| Crystal | Functional | Cell volume V [Å³] | Number of formula units Z | Volume per atom [Å³] |
|---|---|---|---|---|
| scheelite gadolinium arsenate | DFT (r2SCAN) | 289.4 | 4 | 12.06 |